First-principles data

MnCuAuGa (F-43m) by r2SCAN (remark: elastically unstable) -> elastic constant (C11) 118 GPa, elastic constant (C12) 128 GPa, elastic constant (C44) 56.7 GPa